Task: estimate the r²SCAN+U result for NaNdFeWO6 (P21, No. 4).
Answer: Curie Weiss temperature without 4f moments -22 K